Computed values

At the r2SCAN+rVV10 shifted to the HSE06 gap level, TlNbH2Cl8 in P-1 shows a lowest photon energy with direct absorption coefficient α_dir ≥ 1 μm⁻¹ of 3.16 eV, a theoretical absorption onset relative to the band gap of 0.12 eV, a lowest photon energy with direct absorption coefficient α_dir ≥ 10 μm⁻¹ of 3.21 eV, an absorption coefficient at 589 nm from direct transitions of 0.00 per μm and a maximum theoretical PV efficiency for a 0.5-micrometer-thick absorber (direct absorption only) of 2.9 %. According to DFT (r2SCAN), a pair made of Zr at the Ga position and C at the O position (Zr_Ga–C_O) in monoclinic Ga2O3 (remark: C_O–Zr_Ga(+4) has rearranged away from the named sites; C_O–Zr_Ga(+4) may not be converged) has a metastable (3+/4+) defect level above the top of the valence band of 1.32 eV. According to DFT (r2SCAN), Sc4Ru2RhGa in R-3m has a real part of the relative permittivity at 633 nm of -2.3 and an imaginary permittivity ε″ at 633 nm of 13. At the ensemble Monte Carlo (on r2SCAN's valleys corrected by HSE06) level, 4H-GaP in P63mc (bands: hse06, direction: fastest, kelvin: 300, field: 100, length: 50) shows a μ_e along the field (Monte Carlo) of 390 cm²/(V s). At the hybrid DFT (HSE06) level, B on Si's site in amorphous HfSiO4 (remark: this method missed its lab check; a learned potential made the glass) shows a σ[ε_vert(0→-1) − E_VBM] over sites of 0.47 eV. At the r2SCAN+rVV10 with HSE06 band edges level, the SiO2(100) [P41212]/InP(110) interface shows a valence band offset of SiO2 with respect to InP of -2.99 eV and a conduction band offset of SiO2 with respect to InP of 3.18 eV. According to DFT (r2SCAN), Ca2Au3In4 in Pnma has a mean atoms-in-molecules (AIM) basin volume for Ca of 14.8 Å3, a mean atoms-in-molecules (AIM) basin volume for Au of 30.2 Å3 and a mean atoms-in-molecules (AIM) basin volume for In of 22.7 Å3. According to DFT (r2SCAN), Au6ZnSn2 in Cmmm has a reflectivity at 450 nm of 73 %, a reflectivity at 550 nm of 75 %, a reflectivity at 633 nm of 77 % and a reflectivity at 650 nm of 78 %.